6H-CdI2 (P3m1) was studied in r²SCAN and r²SCAN+rVV10 (remark: signs depend on the cell's orientation), where its Pockels coefficient (r51) equals 0.37 pm/V, its Pockels coefficient (r33) equals 0.30 pm/V, its Pockels coefficient (r13) equals 0.26 pm/V and its Pockels coefficient (r22) equals 0.06 pm/V.
Within DFT (r2SCAN), LiPb2PdO6 (P21/c) is found to have a resistivity times mean free path along worst axis of 45.0 ×10⁻¹⁶ Ω m².